| formula | space group | functional | remark | result |
|---|---|---|---|---|
| C2 Nb1 Ti1 | R-3m, no. 166 | GGA-PBEsol | - | unit cell volume (hexagonal axes) 125.6 Å³; number of formula units Z 3 |
| Cd1 S1 Te3 Zn3 | R3m, no. 160 | r²SCAN | - | unit cell volume (hexagonal axes) 663.7 Å³; number of atoms in the cell 24 |
| Be1 Cd1 S1 Se1 | P3m1, no. 156 | PET-MAD-S 1.6 (machine-learned potential) | - | unit cell volume 253.5 Å³; number of atoms in the cell 12; volume per atom 21.13 Å³ |
| Ba1 Pt2 Y1 | P4/mmm, no. 123 | r²SCAN | - | unit cell volume 97.61 Å³; number of formula units Z 1 |
| Bi6 Pd4 Pt1 Ru1 | R-3, no. 148 | PET-OMat-S (machine-learned potential) | - | unit cell volume (hexagonal axes) 823.2 Å³; number of formula units Z 3 |
| La3 Pd1 | Cmcm, no. 63 | GGA-PBEsol | - | unit cell volume (Z = 4) 468.5 Å³ |
| monoclinic thallium gallium diselenide | - | RPBE | it relaxed far from the starting structure | unit cell volume 2132 Å³; number of formula units Z 16 |
| Fe3H2 | P-31c | r²SCAN | - | unit cell volume (20 atoms) 158.6 Å³; volume per atom 7.930 Å³ |
| Co1 Fe1 La1 P2 | I-4m2, no. 119 | r²SCAN | - | unit cell volume (10 atoms) 158.2 Å³ |
| Ge3 Nd2 Zn6 | P-62m, no. 189 | r²SCAN | - | unit cell volume 203.9 Å³; number of atoms in the cell 11; volume per atom 18.54 Å³ |
| Ag3 Ir1 Sc4 | P4/mmm, no. 123 | GGA-PBEsol | - | unit cell volume 148.3 Å³; number of atoms in the cell 8 |
| Ag1 Co7 | Fm-3m, no. 225 | HSE | - | unit cell volume (Z = 4) 408.7 Å³ |
| Cd4 Mg1 S4 Se1 | Imm2, no. 44 | r²SCAN | - | unit cell volume (20 atoms) 509.9 Å³ |
| Ir4 Y5 Zn1 | P4/mmm, no. 123 | r²SCAN | - | unit cell volume 204.5 Å³; number of atoms in the cell 10 |
| Nb2 O6 Sr1 Ta1 | Amm2, no. 38 | SevenNet-l3i5 (machine-learned potential) | - | unit cell volume 263.6 Å³; number of atoms in the cell 20 |
| cadmium stannate | Fddd, no. 70 | r²SCAN | - | unit cell volume 817.9 Å³; number of atoms in the cell 56; volume per atom 14.61 Å³ |
| Pd7 Tl1 | P4/mmm, no. 123 | r²SCAN | - | unit cell volume 125.6 Å³; number of atoms in the cell 8 |
| Au1 Cl6 Cu1 | R-3, no. 148 | SevenNet-l3i5 (machine-learned potential) | - | unit cell volume (hexagonal axes) 569.2 Å³; number of formula units Z 3 |
| CaLaZnTaO6 | Cm | HSE | - | unit cell volume 250.5 Å³; number of atoms in the cell 20 |
| H1 I1 K2 | P4/mmm, no. 123 | LDA | - | unit cell volume (4 atoms) 137.1 Å³ |
| Cu3 Ga1 Pd12 | P4/mmm, no. 123 | r²SCAN | - | unit cell volume (Z = 1) 228.2 Å³ |
| Mn1 O6 Ti2 | I4₁/amd, no. 141 | HSE | - | unit cell volume 393.5 Å³; number of formula units Z 4 |
| CaMg2S3 | P-3m1 | MACE-MPA-0+D3(BJ) (machine-learned potential) | - | unit cell volume 112.5 Å³; number of atoms in the cell 6 |
| Ga3 Te2 | P6₃/mmc, no. 194 | r2SCAN+rVV10 | - | unit cell volume 276.1 Å³; number of atoms in the cell 10 |